DFT results

At the hybrid DFT (HSE06) level, PtGeF6 (C2/m) shows a calculated least direct gap of 3.63 eV, a calculated band gap with spin-orbit coupling of 3.49 eV and a calculated least direct gap with spin-orbit coupling of 3.49 eV.
According to DFT (r2SCAN), Zr2PdGa (P4/mmm) has a formation energy of -0.58 eV/atom.
According to r2SCAN+rVV10, dimorphite (As4S3) (Pnma) has an energy above hull of 16 meV/atom, a cohesive energy of 3.19 eV/atom and a density of 3.55 g/cm³. In experiments on it, the density is 3.6 g/cm³ (dimorphite, calculated from X-ray cell).
According to DFT (r2SCAN), Pt2Mo-type VNi2 (Immm) has a unscreened plasma energy of free electrons of 5.43 eV, a least unscreened plasma energy over polarisations of 3.25 eV, a lowest plasmon of 13.00 eV, a sunlight absorbed by an opaque piece of 36 %, a daylight through a 10 nm film of 9 % and a width of hyperbolic range of 0.00 eV.
At the r2SCAN+rVV10 level, ScSbTe (I4/mmm) shows a wavelength (dip in reflectance) of 500 nm and a reflectance (dip in reflectance) of 47 %.
According to r2SCAN+rVV10, AgBi2CuSe4 (Pmn2_1) has a field gradient Vzz (Cu) of 2.66 ×10²¹ V/m², a field gradient's asymmetry (Cu) of 0.35, a quadrupole coupling size (Cu) of 14.2 MHz and a highest NQR line (Cu) of 7.23 MHz.
According to r2SCAN+rVV10, Pb9TiO11 (P4) has a field gradient Vzz (Ti) of 4.95 ×10²¹ V/m², a field gradient's asymmetry (Ti) of 0.00, a quadrupole coupling size (Ti) of 29.5 MHz and a highest NQR line (Ti) of 6.33 MHz.
According to hybrid DFT (HSE06), Zr2TiHfO8 (C222) has a calculated band gap of 4.62 eV.
At the r2SCAN+U+rVV10 level, 1T-vanadium(II) chloride (calculated at 300 K) shows a cubic forces at classical thermal displacements percent of harmonic of 20, a four phonon percent of heat carrying phonons scattering of 15 and a tunnelling percent of conductivity of 0.00.
According to r2SCAN with HSE06 band edges, HfW2 on c-BN(110) (remark: this method failed its lab check) has an electron barrier of 3.36 eV and a hole barrier of 2.42 eV.
At the HSE06 + SOC level, n-type conduction in carbon (Fd-3m) shows a Seebeck coefficient at 900 K (doping 1e+18 per cm³) of -696 μV/K, a Seebeck coefficient at 900 K (doping 1e+19 per cm³) of -497 μV/K, a Seebeck coefficient at 900 K (doping 1e+20 per cm³) of -302 μV/K and a Seebeck coefficient at 900 K (doping 1e+21 per cm³) of -126 μV/K.
According to DFT (r2SCAN), Ti2CoNiPt2Al2 (P-4m2) has a sizes of spin moments (with spin-orbit coupling, Co) of 1.69 μB.
At the r2SCAN+U level, ZnV2O4 (I4_1/a) shows a net magnetic moment of 0.00 μB/atom.
At the DFT (r2SCAN) level, Y3Mn2Ga9 (Immm) (remark: metallic, and in good metals electrons carry most of the heat) shows a bulk over shear modulus of 1.40, a longitudinal sound speed of 5.00 km/s, a transverse sound speed of 3.02 km/s, a mean sound speed of 3.34 km/s, a Debye temperature of 379 K and a minimum lattice thermal conductivity of 0.89 W/(m K).
At the r2SCAN with HSE06 band edges level, Sb incorporated on the Sn sublattice (Sb_Sn) in Mg2SnGeP4 (I-4) shows an emission width at 300 K (hole capture at charge 0) of 0.31 eV.
According to DFT (r2SCAN), Li8Bi2Te (I4/mmm) has a density of 4.53 g/cm³, an energy above competing phases of 17 meV/atom and a cohesive energy of 2.54 eV/atom.